Simulation summary

intermetallic ScAg3Al2 (P63/mmc, hexagonal) | r2SCAN meta-GGA | Drude plasma frequency: 4.51 eV | rms Fermi velocity ⟨v_F²⟩^(1/2): 5.99 ×10⁵ m/s | electrical resistivity times electron MFP: 16.6 ×10⁻¹⁶ Ω m² | plasma frequency along the direction where it is lowest: 4.12 eV | plasma frequency along the direction where it is highest: 5.19 eV | electrical resistivity times electron mean free path (ρ·λ) for transport along the best axis: 13.9 ×10⁻¹⁶ Ω m²
intermetallic Ca2RhGa3 (P63/mmc, hexagonal) | r2SCAN meta-GGA | Drude plasma frequency: 4.05 eV | rms Fermi velocity ⟨v_F²⟩^(1/2): 5.50 ×10⁵ m/s | electrical resistivity times electron MFP: 17.2 ×10⁻¹⁶ Ω m² | plasma frequency along the direction where it is lowest: 3.70 eV | plasma frequency along the direction where it is highest: 4.22 eV | electrical resistivity times electron mean free path (ρ·λ) for transport along the best axis: 15.4 ×10⁻¹⁶ Ω m²
Ta2MoS6 (C2/m) | r²SCAN+rVV10 | Drude plasma frequency: 1.55 eV | rms Fermi velocity ⟨v_F²⟩^(1/2): 2.66 ×10⁵ m/s | electrical resistivity times electron MFP: 58.7 ×10⁻¹⁶ Ω m² | plasma frequency along the direction where it is lowest: 0.87 eV | plasma frequency along the direction where it is highest: 2.31 eV | electrical resistivity times electron mean free path (ρ·λ) for transport along the best axis: 28.4 ×10⁻¹⁶ Ω m²
intermetallic YMg3Ru (P21/m, monoclinic) | r2SCAN meta-GGA | Drude plasma frequency: 3.28 eV | rms Fermi velocity ⟨v_F²⟩^(1/2): 3.94 ×10⁵ m/s | electrical resistivity times electron MFP: 19.5 ×10⁻¹⁶ Ω m² | plasma frequency along the direction where it is lowest: 2.92 eV | plasma frequency along the direction where it is highest: 3.63 eV | electrical resistivity times electron mean free path (ρ·λ) for transport along the best axis: 16.5 ×10⁻¹⁶ Ω m²
intermetallic PdPt2Au9 (P4/mmm, tetragonal) | r2SCAN meta-GGA | Drude plasma frequency: 6.75 eV | rms Fermi velocity ⟨v_F²⟩^(1/2): 9.20 ×10⁵ m/s | electrical resistivity times electron MFP: 10.5 ×10⁻¹⁶ Ω m² | plasma frequency along the direction where it is lowest: 6.66 eV | plasma frequency along the direction where it is highest: 6.94 eV | electrical resistivity times electron mean free path (ρ·λ) for transport along the best axis: 10.0 ×10⁻¹⁶ Ω m²
CaSi2 (P63mc) | r2SCAN meta-GGA | Drude plasma frequency: 2.27 eV | rms Fermi velocity ⟨v_F²⟩^(1/2): 6.04 ×10⁵ m/s | electrical resistivity times electron MFP: 60.7 ×10⁻¹⁶ Ω m² | plasma frequency along the direction where it is lowest: 2.19 eV | plasma frequency along the direction where it is highest: 2.31 eV | electrical resistivity times electron mean free path (ρ·λ) for transport along the best axis: 55.7 ×10⁻¹⁶ Ω m²
intermetallic YAgAu (Cmcm, orthorhombic) | r2SCAN meta-GGA | Drude plasma frequency: 4.33 eV | rms Fermi velocity ⟨v_F²⟩^(1/2): 6.45 ×10⁵ m/s | electrical resistivity times electron MFP: 18.2 ×10⁻¹⁶ Ω m² | plasma frequency along the direction where it is lowest: 4.21 eV | plasma frequency along the direction where it is highest: 4.48 eV | electrical resistivity times electron mean free path (ρ·λ) for transport along the best axis: 16.8 ×10⁻¹⁶ Ω m²
platinum gold silicide (Pt2AuSi4) (R-3m, rhombohedral) | r2SCAN meta-GGA | Drude plasma frequency: 5.36 eV | rms Fermi velocity ⟨v_F²⟩^(1/2): 8.88 ×10⁵ m/s | electrical resistivity times electron MFP: 15.6 ×10⁻¹⁶ Ω m² | plasma frequency along the direction where it is lowest: 3.60 eV | plasma frequency along the direction where it is highest: 6.05 eV | electrical resistivity times electron mean free path (ρ·λ) for transport along the best axis: 12.5 ×10⁻¹⁶ Ω m²
Ta3NbFe8 (R3m) | r2SCAN meta-GGA | Drude plasma frequency: 3.75 eV | rms Fermi velocity ⟨v_F²⟩^(1/2): 2.70 ×10⁵ m/s | electrical resistivity times electron MFP: 10.6 ×10⁻¹⁶ Ω m² | plasma frequency along the direction where it is lowest: 3.63 eV | plasma frequency along the direction where it is highest: 3.80 eV | electrical resistivity times electron mean free path (ρ·λ) for transport along the best axis: 10.2 ×10⁻¹⁶ Ω m²
intermetallic Sr2Ca6IrPd (Fm-3m, cubic) | r2SCAN meta-GGA | Drude plasma frequency: 3.27 eV | rms Fermi velocity ⟨v_F²⟩^(1/2): 4.76 ×10⁵ m/s | electrical resistivity times electron MFP: 22.8 ×10⁻¹⁶ Ω m²
La6Ge3SeS2 (C2/m, monoclinic) | r²SCAN+rVV10 | Drude plasma frequency: 1.31 eV | rms Fermi velocity ⟨v_F²⟩^(1/2): 3.16 ×10⁵ m/s | electrical resistivity times electron MFP: 101 ×10⁻¹⁶ Ω m² | plasma frequency along the direction where it is lowest: 1.07 eV | plasma frequency along the direction where it is highest: 1.46 eV | electrical resistivity times electron mean free path (ρ·λ) for transport along the best axis: 82.2 ×10⁻¹⁶ Ω m²
intermetallic Pd12Zn3In (P4/mmm, tetragonal) | r2SCAN meta-GGA | Drude plasma frequency: 4.86 eV | rms Fermi velocity ⟨v_F²⟩^(1/2): 3.79 ×10⁵ m/s | electrical resistivity times electron MFP: 9.92 ×10⁻¹⁶ Ω m² | plasma frequency along the direction where it is lowest: 4.31 eV | plasma frequency along the direction where it is highest: 5.11 eV | electrical resistivity times electron mean free path (ρ·λ) for transport along the best axis: 9.07 ×10⁻¹⁶ Ω m²
Sc3CF3 (R-3) | r²SCAN+rVV10 | Drude plasma frequency: 1.97 eV | rms Fermi velocity ⟨v_F²⟩^(1/2): 2.00 ×10⁵ m/s | electrical resistivity times electron MFP: 27.6 ×10⁻¹⁶ Ω m² | plasma frequency along the direction where it is lowest: 0.73 eV | plasma frequency along the direction where it is highest: 2.36 eV | electrical resistivity times electron mean free path (ρ·λ) for transport along the best axis: 19.6 ×10⁻¹⁶ Ω m²
Th2Zn17-type Sm2Fe15Al2 | r2SCAN meta-GGA | Drude plasma frequency: 3.00 eV | rms Fermi velocity ⟨v_F²⟩^(1/2): 2.68 ×10⁵ m/s | electrical resistivity times electron MFP: 19.5 ×10⁻¹⁶ Ω m² | plasma frequency along the direction where it is lowest: 2.82 eV | plasma frequency along the direction where it is highest: 3.32 eV | electrical resistivity times electron mean free path (ρ·λ) for transport along the best axis: 17.7 ×10⁻¹⁶ Ω m²
titanium selenide (Ti2Se) (Pnnm, orthorhombic) | r2SCAN meta-GGA | Drude plasma frequency: 1.44 eV | rms Fermi velocity ⟨v_F²⟩^(1/2): 1.43 ×10⁵ m/s | electrical resistivity times electron MFP: 37.7 ×10⁻¹⁶ Ω m² | plasma frequency along the direction where it is lowest: 1.20 eV | plasma frequency along the direction where it is highest: 1.76 eV | electrical resistivity times electron mean free path (ρ·λ) for transport along the best axis: 24.9 ×10⁻¹⁶ Ω m²
barium zinc ruthenium oxide (Ba2ZnRuO6) (Fm-3m, cubic) | r2SCAN meta-GGA | Drude plasma frequency: 1.29 eV | rms Fermi velocity ⟨v_F²⟩^(1/2): 1.08 ×10⁵ m/s | electrical resistivity times electron MFP: 35.3 ×10⁻¹⁶ Ω m² | spin polarization P of the electric current: 100 %
hafnium nitride (Hf7N8) (P-1, triclinic) | r2SCAN meta-GGA | Drude plasma frequency: 4.90 eV | rms Fermi velocity ⟨v_F²⟩^(1/2): 7.37 ×10⁵ m/s | electrical resistivity times electron MFP: 15.8 ×10⁻¹⁶ Ω m² | plasma frequency along the direction where it is lowest: 4.12 eV | plasma frequency along the direction where it is highest: 5.60 eV | electrical resistivity times electron mean free path (ρ·λ) for transport along the best axis: 12.4 ×10⁻¹⁶ Ω m²
Heusler Rh2MnSi | r2SCAN meta-GGA | Drude plasma frequency: 4.71 eV | rms Fermi velocity ⟨v_F²⟩^(1/2): 6.54 ×10⁵ m/s | electrical resistivity times electron MFP: 15.7 ×10⁻¹⁶ Ω m² | spin polarization P of the electric current: 98 %
LaYCuZn (F-43m) | r2SCAN meta-GGA | Drude plasma frequency: 4.09 eV | rms Fermi velocity ⟨v_F²⟩^(1/2): 4.90 ×10⁵ m/s | electrical resistivity times electron MFP: 14.8 ×10⁻¹⁶ Ω m²
Li4Au5 (I4/mmm) | r2SCAN meta-GGA | Drude plasma frequency: 4.80 eV | rms Fermi velocity ⟨v_F²⟩^(1/2): 8.72 ×10⁵ m/s | electrical resistivity times electron MFP: 19.3 ×10⁻¹⁶ Ω m² | plasma frequency along the direction where it is lowest: 4.56 eV | plasma frequency along the direction where it is highest: 5.25 eV | electrical resistivity times electron mean free path (ρ·λ) for transport along the best axis: 15.8 ×10⁻¹⁶ Ω m²
barium gold tin antimonide (Ba2Au3Sn4Sb) (P-4m2, tetragonal) | r2SCAN meta-GGA | Drude plasma frequency: 3.44 eV | rms Fermi velocity ⟨v_F²⟩^(1/2): 6.50 ×10⁵ m/s | electrical resistivity times electron MFP: 29.3 ×10⁻¹⁶ Ω m² | plasma frequency along the direction where it is lowest: 1.71 eV | plasma frequency along the direction where it is highest: 4.04 eV | electrical resistivity times electron mean free path (ρ·λ) for transport along the best axis: 21.7 ×10⁻¹⁶ Ω m²
calcium gallium nitride (CaGaN) (P4/nmm, tetragonal) | r2SCAN meta-GGA | Drude plasma frequency: 4.23 eV | rms Fermi velocity ⟨v_F²⟩^(1/2): 8.81 ×10⁵ m/s | electrical resistivity times electron MFP: 25.2 ×10⁻¹⁶ Ω m² | plasma frequency along the direction where it is lowest: 1.94 eV | plasma frequency along the direction where it is highest: 4.99 eV | electrical resistivity times electron mean free path (ρ·λ) for transport along the best axis: 18.4 ×10⁻¹⁶ Ω m²
intermetallic Mg8InAl2 (Imm2, orthorhombic) | r2SCAN meta-GGA | Drude plasma frequency: 5.73 eV | rms Fermi velocity ⟨v_F²⟩^(1/2): 8.66 ×10⁵ m/s | electrical resistivity times electron MFP: 13.7 ×10⁻¹⁶ Ω m² | plasma frequency along the direction where it is lowest: 5.56 eV | plasma frequency along the direction where it is highest: 5.85 eV | electrical resistivity times electron mean free path (ρ·λ) for transport along the best axis: 13.0 ×10⁻¹⁶ Ω m²
intermetallic CaMgCu2 (R-3m, rhombohedral) | r2SCAN meta-GGA | Drude plasma frequency: 6.29 eV | rms Fermi velocity ⟨v_F²⟩^(1/2): 8.44 ×10⁵ m/s | electrical resistivity times electron MFP: 11.0 ×10⁻¹⁶ Ω m² | plasma frequency along the direction where it is lowest: 4.57 eV | plasma frequency along the direction where it is highest: 6.99 eV | electrical resistivity times electron mean free path (ρ·λ) for transport along the best axis: 9.08 ×10⁻¹⁶ Ω m²
intermetallic Mg2Ni2In3 (C2/m, monoclinic) | r2SCAN meta-GGA | Drude plasma frequency: 5.05 eV | rms Fermi velocity ⟨v_F²⟩^(1/2): 7.76 ×10⁵ m/s | electrical resistivity times electron MFP: 15.8 ×10⁻¹⁶ Ω m² | plasma frequency along the direction where it is lowest: 3.91 eV | plasma frequency along the direction where it is highest: 6.23 eV | electrical resistivity times electron mean free path (ρ·λ) for transport along the best axis: 11.0 ×10⁻¹⁶ Ω m²
intermetallic LaPt2Zn3 (P6/mmm, hexagonal) | r2SCAN meta-GGA | Drude plasma frequency: 5.74 eV | rms Fermi velocity ⟨v_F²⟩^(1/2): 7.51 ×10⁵ m/s | electrical resistivity times electron MFP: 11.9 ×10⁻¹⁶ Ω m² | plasma frequency along the direction where it is lowest: 4.15 eV | plasma frequency along the direction where it is highest: 8.03 eV | electrical resistivity times electron mean free path (ρ·λ) for transport along the best axis: 6.64 ×10⁻¹⁶ Ω m²
intermetallic SrMg4In4 (P42/nmc, tetragonal) | r2SCAN meta-GGA | Drude plasma frequency: 3.43 eV | rms Fermi velocity ⟨v_F²⟩^(1/2): 5.98 ×10⁵ m/s | electrical resistivity times electron MFP: 26.6 ×10⁻¹⁶ Ω m² | plasma frequency along the direction where it is lowest: 1.68 eV | plasma frequency along the direction where it is highest: 4.03 eV | electrical resistivity times electron mean free path (ρ·λ) for transport along the best axis: 19.8 ×10⁻¹⁶ Ω m²
Al2CrS4 (Fd-3m) | r2SCAN meta-GGA | Drude plasma frequency: 1.41 eV | rms Fermi velocity ⟨v_F²⟩^(1/2): 1.80 ×10⁵ m/s | electrical resistivity times electron MFP: 51.0 ×10⁻¹⁶ Ω m² | spin polarization P of the electric current: 100 %
Ba2Au3Ga (Fmmm) | r2SCAN meta-GGA | Drude plasma frequency: 3.22 eV | rms Fermi velocity ⟨v_F²⟩^(1/2): 4.02 ×10⁵ m/s | electrical resistivity times electron MFP: 21.8 ×10⁻¹⁶ Ω m² | plasma frequency along the direction where it is lowest: 2.43 eV | plasma frequency along the direction where it is highest: 3.83 eV | electrical resistivity times electron mean free path (ρ·λ) for transport along the best axis: 16.8 ×10⁻¹⁶ Ω m²
intermetallic HfPd6Al5 (Immm, orthorhombic) | r2SCAN meta-GGA | Drude plasma frequency: 4.79 eV | rms Fermi velocity ⟨v_F²⟩^(1/2): 6.01 ×10⁵ m/s | electrical resistivity times electron MFP: 13.6 ×10⁻¹⁶ Ω m² | plasma frequency along the direction where it is lowest: 3.74 eV | plasma frequency along the direction where it is highest: 5.37 eV | electrical resistivity times electron mean free path (ρ·λ) for transport along the best axis: 11.2 ×10⁻¹⁶ Ω m²
calcium gallium phosphide (Ca4GaP) (P4/mmm, tetragonal) | r2SCAN meta-GGA | Drude plasma frequency: 1.08 eV | rms Fermi velocity ⟨v_F²⟩^(1/2): 2.07 ×10⁵ m/s | electrical resistivity times electron MFP: 104 ×10⁻¹⁶ Ω m² | plasma frequency along the direction where it is lowest: 1.04 eV | plasma frequency along the direction where it is highest: 1.17 eV | electrical resistivity times electron mean free path (ρ·λ) for transport along the best axis: 95.3 ×10⁻¹⁶ Ω m²
intermetallic Mg16AuAl12 (Cm, monoclinic) | r2SCAN meta-GGA | Drude plasma frequency: 3.99 eV | rms Fermi velocity ⟨v_F²⟩^(1/2): 6.11 ×10⁵ m/s | electrical resistivity times electron MFP: 20.5 ×10⁻¹⁶ Ω m² | plasma frequency along the direction where it is lowest: 3.96 eV | plasma frequency along the direction where it is highest: 4.02 eV | electrical resistivity times electron mean free path (ρ·λ) for transport along the best axis: 20.3 ×10⁻¹⁶ Ω m²